BaSi7N10 (space group Pc), interstitial Si, in the growth that favours it most by r2SCAN with HSE06 band edges (remark: further charges may be stable) → formation energy in the -4 charge state with the Fermi level at the valence band maximum 22.61 eV
BeCdGe2P4 (space group I-4), Be on Ge's site, site 2b at 0 0 0.5, in the growth that favours it most by r2SCAN with HSE06 band edges (remark: further charges may be stable) → formation energy in the -1 charge state with the Fermi level at the valence band maximum 2.24 eV, formation energy in the -2 charge state with the Fermi level at the valence band maximum 2.67 eV
TbErAg2Se4 (space group Cmm2), Er on Tb's site, in the growth that favours it most by r2SCAN with HSE06 band edges → formation energy in the 0 charge state with the Fermi level at the valence band maximum 0.02 eV
lithium hexathiohypodiphosphate (space group P-3m1, #164), N_S, 6i site, fractional coordinates 0.44, 0.56, 0.75, growth regime where this defect forms most readily by r2SCAN with HSE06 band edges → formation energy in the +2 charge state with the Fermi level at the valence band maximum 2.49 eV, formation energy in the +1 charge state with the Fermi level at the valence band maximum 2.53 eV, formation energy in the 0 charge state with the Fermi level at the valence band maximum 2.59 eV, formation energy in the -1 charge state with the Fermi level at the valence band maximum 3.34 eV
Ag2CdSnSe3S (space group Cm, #8), Sr_Ag, Δμ at the growth limit of lowest defect ΔHf by r2SCAN+rVV10 with HSE06 band edges → formation energy in the +1 charge state with the Fermi level at the valence band maximum 0.83 eV, formation energy in the 0 charge state with the Fermi level at the valence band maximum 1.64 eV, formation energy in the -1 charge state with the Fermi level at the valence band maximum 3.20 eV
ordered BeSe0.5S0.5 (space group I-42d, #122), Se_i, Δμ at the growth limit of lowest defect ΔHf by r2SCAN with HSE06 band edges → formation energy in the +2 charge state with the Fermi level at the valence band maximum 3.02 eV, formation energy in the +1 charge state with the Fermi level at the valence band maximum 3.67 eV
Zn2OS (space group I-42d, #122), S_i, Δμ at the growth limit of lowest defect ΔHf by r2SCAN with HSE06 band edges → formation energy in the +4 charge state with the Fermi level at the valence band maximum 2.02 eV, formation energy in the +3 charge state with the Fermi level at the valence band maximum 1.99 eV, formation energy in the +2 charge state with the Fermi level at the valence band maximum 1.44 eV, formation energy in the +1 charge state with the Fermi level at the valence band maximum 2.08 eV, formation energy in the 0 charge state with the Fermi level at the valence band maximum 2.79 eV
BeCdSi2P4 (space group I-4, #82), V_Be, Δμ at the growth limit of lowest defect ΔHf by r2SCAN with HSE06 band edges (remark: further charges may be stable) → formation energy in the +2 charge state with the Fermi level at the valence band maximum 1.23 eV, formation energy in the +1 charge state with the Fermi level at the valence band maximum 1.71 eV, formation energy in the 0 charge state with the Fermi level at the valence band maximum 2.63 eV, formation energy in the -1 charge state with the Fermi level at the valence band maximum 2.85 eV, formation energy in the -2 charge state with the Fermi level at the valence band maximum 3.45 eV
normal spinel magnesium orthotitanate, Ti_Mg, Δμ at the growth limit of lowest defect ΔHf by r2SCAN with HSE06 band edges (remark: further charges may be stable) → formation energy in the +2 charge state with the Fermi level at the valence band maximum -7.45 eV, formation energy in the +1 charge state with the Fermi level at the valence band maximum -3.88 eV
RbOH·H2O (space group Cmc2_1, #36), Sr_Rb, Δμ at the growth limit of lowest defect ΔHf by r2SCAN with HSE06 band edges → formation energy in the +1 charge state with the Fermi level at the valence band maximum -2.49 eV, formation energy in the 0 charge state with the Fermi level at the valence band maximum 3.50 eV, formation energy in the -1 charge state with the Fermi level at the valence band maximum 9.88 eV
copper(I) dicyanamide (space group Cmcm, #63), Mg_Cu, equilibrated with the crystal's decomposition phases by r2SCAN+rVV10 with HSE06 band edges → formation energy in the 0 charge state with the Fermi level at the valence band maximum 2.31 eV, formation energy in the -1 charge state with the Fermi level at the valence band maximum 5.60 eV
Sr2Bi2O2S3 (space group C2/m, #12), H_i, Δμ at the growth limit of lowest defect ΔHf by r2SCAN with HSE06 band edges → formation energy in the +1 charge state with the Fermi level at the valence band maximum -0.19 eV, formation energy in the 0 charge state with the Fermi level at the valence band maximum 1.88 eV, formation energy in the -1 charge state with the Fermi level at the valence band maximum 3.20 eV
Ag2HgGeS4 (space group I-42m, #121), H_i, Δμ at the growth limit of lowest defect ΔHf by r2SCAN with HSE06 band edges → formation energy in the +1 charge state with the Fermi level at the valence band maximum 0.20 eV, formation energy in the 0 charge state with the Fermi level at the valence band maximum 1.42 eV, formation energy in the -1 charge state with the Fermi level at the valence band maximum 3.30 eV
Sn2TeSe6 (space group C2/m, #12), Sb_Sn, Δμ at the growth limit of lowest defect ΔHf by r2SCAN+rVV10 with HSE06 band edges → formation energy in the +1 charge state with the Fermi level at the valence band maximum 0.09 eV, formation energy in the 0 charge state with the Fermi level at the valence band maximum 0.27 eV, formation energy in the -1 charge state with the Fermi level at the valence band maximum 0.57 eV
ZnSnAsP (space group I2_12_12_1, #24), Mn_Sn, Δμ at the growth limit of lowest defect ΔHf by r2SCAN with HSE06 band edges (remark: further charges may be stable) → formation energy in the -1 charge state with the Fermi level at the valence band maximum 1.62 eV, formation energy in the -2 charge state with the Fermi level at the valence band maximum 2.24 eV
Al4SnO7 (space group Pmn2_1, #31), Sn_i, Δμ at the growth limit of lowest defect ΔHf by r2SCAN with HSE06 band edges (remark: further charges may be stable) → formation energy in the +2 charge state with the Fermi level at the valence band maximum -1.65 eV, formation energy in the +1 charge state with the Fermi level at the valence band maximum 0.28 eV, formation energy in the 0 charge state with the Fermi level at the valence band maximum 3.25 eV
rubidium hexachloroplatinate(IV) (space group Fm-3m, #225), Rb_i, Δμ at the growth limit of lowest defect ΔHf by r2SCAN+rVV10 with HSE06 band edges (remark: further charges may be stable) → formation energy in the +1 charge state with the Fermi level at the valence band maximum 0.28 eV, formation energy in the 0 charge state with the Fermi level at the valence band maximum 2.61 eV
Cs3ZnH5 (space group I4/mcm, #140), Zn_i, equilibrated with the crystal's decomposition phases by r2SCAN with HSE06 band edges (remark: further charges may be stable) → formation energy in the +2 charge state with the Fermi level at the valence band maximum -1.78 eV, formation energy in the 0 charge state with the Fermi level at the valence band maximum 2.47 eV, formation energy in the -1 charge state with the Fermi level at the valence band maximum 5.71 eV, formation energy in the -2 charge state with the Fermi level at the valence band maximum 9.68 eV
Mg2GeO4 (space group Imma), Sm atom occupying a Mg lattice site, Wyckoff site 4e at 0, 0.25, 0.64, growth conditions giving the lowest defect formation energy by r2SCAN with HSE06 band edges → formation energy in the +1 charge state with the Fermi level at the valence band maximum -1.60 eV, formation energy in the -1 charge state with the Fermi level at the valence band maximum 8.18 eV
K2AgSb (space group Cmcm, #63), Sr_K, Δμ at the growth limit of lowest defect ΔHf by r2SCAN+rVV10 with HSE06 band edges → formation energy in the +1 charge state with the Fermi level at the valence band maximum -0.50 eV, formation energy in the 0 charge state with the Fermi level at the valence band maximum 1.14 eV
CuHg2GaS4 (space group I-4), F on S's site, in the growth that favours it most by r2SCAN with HSE06 band edges (remark: further charges may be stable) → formation energy in the +1 charge state with the Fermi level at the valence band maximum 0.19 eV, formation energy in the -1 charge state with the Fermi level at the valence band maximum 2.00 eV
chalcopyrite copper indium sulfide (space group I-42d, #122), Mg_In, Δμ at the growth limit of lowest defect ΔHf by r2SCAN with HSE06 band edges → formation energy in the 0 charge state with the Fermi level at the valence band maximum 0.84 eV, formation energy in the -1 charge state with the Fermi level at the valence band maximum 0.91 eV
ZnInGaO4 (space group R3m), Br on O's site, site 3a at 0 0 0.36, in the growth that favours it most by r2SCAN with HSE06 band edges (remark: further charges may be stable) → formation energy in the 0 charge state with the Fermi level at the valence band maximum 1.90 eV
Y3CuGeS7 (space group P6_3, #173), H_i, Δμ at the growth limit of lowest defect ΔHf by r2SCAN with HSE06 band edges → formation energy in the +1 charge state with the Fermi level at the valence band maximum 0.51 eV, formation energy in the -1 charge state with the Fermi level at the valence band maximum 3.55 eV
Ba3SnP3 (space group P2_1/c, #14), Se_P, site 4e, (x, y, z) = (0.26, 0.7, 0.87), μ limit with the lowest defect E_form by r2SCAN+rVV10 with HSE06 band edges → formation energy in the +1 charge state with the Fermi level at the valence band maximum 0.46 eV, formation energy in the -1 charge state with the Fermi level at the valence band maximum 2.37 eV
BaMgAsF (space group P4/nmm), As on F's site, in the growth that favours it most by r2SCAN with HSE06 band edges (remark: further charges may be stable) → formation energy in the +1 charge state with the Fermi level at the valence band maximum 2.13 eV, formation energy in the 0 charge state with the Fermi level at the valence band maximum 2.95 eV, formation energy in the -1 charge state with the Fermi level at the valence band maximum 5.05 eV, formation energy in the -2 charge state with the Fermi level at the valence band maximum 6.98 eV
HgCd2S3 (space group Cc, #9), La_Hg, Δμ at the growth limit of lowest defect ΔHf by r2SCAN+rVV10 with HSE06 band edges (remark: further charges may be stable) → formation energy in the +1 charge state with the Fermi level at the valence band maximum 0.22 eV, formation energy in the 0 charge state with the Fermi level at the valence band maximum 1.73 eV
Bi3ScO6 (space group R-3, #148), N_O, 18f site at (0.02, 0.17, 0.88), most favorable growth conditions for the defect by r2SCAN with HSE06 band edges (remark: further charges may be stable) → formation energy in the +1 charge state with the Fermi level at the valence band maximum 2.40 eV, formation energy in the 0 charge state with the Fermi level at the valence band maximum 3.42 eV, formation energy in the -1 charge state with the Fermi level at the valence band maximum 4.43 eV
Sr2CaMoO6 (space group P2_1/c, #14), Co_Mo, Δμ at the growth limit of lowest defect ΔHf by r2SCAN with HSE06 band edges → formation energy in the 0 charge state with the Fermi level at the valence band maximum 2.51 eV, formation energy in the -1 charge state with the Fermi level at the valence band maximum 3.83 eV, formation energy in the -2 charge state with the Fermi level at the valence band maximum 6.01 eV, formation energy in the -3 charge state with the Fermi level at the valence band maximum 9.22 eV
magnesia, C_Mg, Δμ at the growth limit of lowest defect ΔHf by r2SCAN with HSE06 band edges (remark: further charges may be stable) → formation energy in the -4 charge state with the Fermi level at the valence band maximum 29.98 eV
Ga2Ag2TeS3 (space group C2), Tm atom occupying an Ag lattice site, growth conditions giving the lowest defect formation energy by r2SCAN with HSE06 band edges (remark: further charges may be stable) → formation energy in the +2 charge state with the Fermi level at the valence band maximum -0.25 eV, formation energy in the +1 charge state with the Fermi level at the valence band maximum 1.41 eV, formation energy in the 0 charge state with the Fermi level at the valence band maximum 2.65 eV
Sr3B2S6 (space group C2/c), La on Sr's site, site 8f at 0.16 0.49 0.59, in the growth that favours it most by r2SCAN with HSE06 band edges (remark: further charges may be stable) → formation energy in the +1 charge state with the Fermi level at the valence band maximum -1.15 eV, formation energy in the -1 charge state with the Fermi level at the valence band maximum 4.71 eV